Calculated properties

According to r2SCAN, cubic Mg3Si6P8 (space group P4332) has a bulk modulus of 56 GPa.

At the r2SCAN+rVV10 level, rhombohedral K3La3USe8 (space group R-3m) shows a mean Bader basin volume (K) of 22.2 Å³, a mean Bader basin volume (La) of 22.4 Å³, a mean Bader basin volume (U) of 21.1 Å³ and a mean Bader basin volume (Se) of 41.5 Å³.

According to LDA, cubic TiNi2 (space group Fd-3m) has a density of states within about 0.2 eV of the Fermi level of 1.330 states/eV per atom.

According to PET-OMat-S (machine-learned potential), the (110) surface of Co5Si (space group P4/mmm) (3.6 Å film) has a surface energy of 2.11 J/m2.